Calculations on LaMg$_2$Zn$_2$ (I4/mmm) with PBEsol yield a volume of the unit cell of 223.2 Å³ and a number of atoms in the cell of 10.